First-principles data

Within r²SCAN, orthorhombic ZnSrBaO3 in Cmcm (remark: elastically unstable) is found to have an elastic constant C44 of -5.6 GPa, an elastic constant C55 of 47.0 GPa and an elastic constant C66 of 29.6 GPa.
ICl3 in P-1 was studied in r2SCAN+rVV10, where its elastic constant C45 equals 1.8 GPa, its elastic constant C46 equals -0.9 GPa and its elastic constant C56 equals 0.3 GPa.
Ca3Fe4P4 in I-43m was studied in r²SCAN, where its elastic constant C11 equals 164 GPa, its elastic constant C12 equals 27.1 GPa and its elastic constant C44 equals 43.7 GPa.
hexagonal Ba5Sb3 in P63/mcm was studied in r2SCAN+rVV10, where its elastic constant C11 equals 67.6 GPa, its elastic constant C12 equals 20.5 GPa, its elastic constant C13 equals 15.6 GPa, its elastic constant C33 equals 34.7 GPa and its elastic constant C44 equals 8.9 GPa.